LaBiAl2O6 [P42/mcm] by r2SCAN+D3(BJ) → volume of the unit cell 213.2 Å³, number of atoms in the cell 20
Ga1 Mn1 Ni1 Ru1 [No. 216] by r²SCAN → volume of the unit cell 204.2 Å³, number of atoms in the cell 16
Au1 Nb2 Ni9 [No. 123] by r²SCAN → volume of the unit cell 145.3 Å³, number of atoms in the cell 12
Bi2N [R-3m] by r2SCAN+D3(BJ) → volume of the unit cell (hexagonal axes, Z = 6) 385.6 Å³, volume per atom 21.42 Å³
Cl1 F1 Hg1 Tl2 [No. 119] by PET-MAD-S 1.6 (machine-learned potential) → volume of the unit cell (10 atoms) 304.7 Å³, volume per atom 30.47 Å³
Al1 Co1 Mn2 [No. 136] by r²SCAN → volume of the unit cell (Z = 4) 208.3 Å³, volume per atom 13.02 Å³
Ir1 O4 V1 [No. 113] by r2SCAN+rVV10 → volume of the unit cell 121.3 Å³, number of atoms in the cell 12
Al3 Ga1 P4 [No. 25] by GFN1-xTB (tight binding) → volume of the unit cell 173.5 Å³, number of formula units Z 1
BeAlB [F-43m] by r²SCAN → volume of the unit cell (Z = 4) 121.2 Å³, volume per atom 10.10 Å³
C5 Nb1 Si4 [No. 156] by PET-OMat-S (machine-learned potential) → volume of the unit cell 112.7 Å³, number of formula units Z 1
Li2 O6 Te1 Zr1 [No. 146] by r2SCAN+rVV10 → volume of the unit cell (hexagonal axes) 318.3 Å³, number of atoms in the cell 30, volume per atom 10.61 Å³
Bi2 Hf1 Mg1 Pd2 [No. 122] by r²SCAN → volume of the unit cell (24 atoms) 539.8 Å³
AlPO4 [Cmmm] by r²SCAN → volume of the unit cell 96.05 Å³, number of formula units Z 2, volume per atom 8.004 Å³
tetragonal PdO [No. 131] by r²SCAN → volume of the unit cell 50.12 Å³, number of atoms in the cell 4
C3 Nb1 Ta2 [No. 71] by PBEsol → volume of the unit cell (12 atoms) 131.7 Å³
Al1 B4 P5 [No. 44] by r²SCAN → volume of the unit cell (20 atoms) 264.0 Å³